Computed values

DFT-PBEsol gives tetragonal Fe3N2 (I4/mmm) (in the ferromagnetic phase) a cell volume per atom of 9 A^3/atom.
r2SCAN with spin–orbit coupling gives positive charge carriers (holes) in monoclinic LaYO2(O2) (Cm) a peak relaxation-time-normalized power factor at 300 K of 27 ×10¹⁰ W/(m K² s), a peak relaxation-time-normalized power factor at 600 K of 39 ×10¹⁰ W/(m K² s) and a peak relaxation-time-normalized power factor at 900 K of 42 ×10¹⁰ W/(m K² s).
r2SCAN+rVV10 predicts that the (101) chalcopyrite AgInTe2 surface (Ag-terminated, with Te and Ag beneath, from the bulk band edges) has a surface electron affinity (EA) of 4.6 eV.
DFT (r2SCAN) predicts that hexagonal LaPd3Al2 (P6/mmm) has a reflectivity (450 nm) of 40 %, a reflectivity (550 nm) of 57 %, a reflectivity (633 nm) of 59 % and a reflectivity (650 nm) of 59 %.
DFT (r2SCAN) gives GdGa (Cmcm) an abs(C_Q) for Ga of 4.32 MHz and a max. NQR freq. (Ga) of 2.21 MHz.
DFT (r2SCAN) gives tetragonal LaAu2ZnGe (I-4m2) a heat of formation of -0.6 eV atom⁻¹.
r2SCAN+rVV10 predicts that K2Sc2Bi2S (I4/mmm) has a scandium 3d density of states at the Fermi energy per eV per scandium atom of 0.15, a bismuth 6s density of states at the Fermi energy per eV per bismuth atom of 0.005, a bismuth 6p density of states at the Fermi energy per eV per bismuth atom of 0.39 and a sulfur 3p density of states at the Fermi energy per eV per sulfur atom of 0.059.
DFT-PBEsol gives Ba2Au3In4Ga (P-4m2) (-1% biaxial strain in the (100) plane) a D(E) averaged from about 0.2 eV below to about 0.2 eV above E_F of 0.519 states/eV per atom and an avg. in-plane stress (+ = tension) of -1.060 GPa.
r2SCAN+rVV10 predicts that triclinic Al(SO4)F (P-1) has a heat of formation of -2.4 eV atom⁻¹.
r2SCAN with HSE06 band edges predicts that the Cd3Sr–a-SiO2 interface (remark: a learned potential made the glass; doubtful) has a p-type Schottky barrier of 6.08 eV.
DFT (r2SCAN) predicts that tetragonal BaAg2F8 (I-4) has a Frohlich constant for electrons of 15.6 and an average ħω_LO of 25 meV.
DFT (r2SCAN) gives orthorhombic La2NpN4 (Pbam) a cell volume per atom of 16 A^3/atom.